We ran SevenNet-0 (machine-learned potential) on tetragonal HfZrBa$_{2}$O$_{6}$ in P4/mmm and found that its unit-cell volume is 151.2 Å³ and its number of formula units Z is 1.
When Cu3Au-type Ni$_{3}$Sn is calculated with DFT-LDA, the unit-cell volume (Z = 1) is 48.46 Å³ and the volume per atom is 12.12 Å³.
We ran r²SCAN on monoclinic Mn$_{2}$La$_{2}$Ge$_{2}$C in C2/m and found that its unit-cell volume is 275.0 Å³, its number of atoms in the cell is 14 and its volume per atom is 19.64 Å³.
When monoclinic Sn$_{3}$HfS$_{8}$ in P2/m is calculated with PBE+D3(BJ), the unit-cell volume (12 atoms) is 268.7 Å³ and the volume per atom is 22.39 Å³.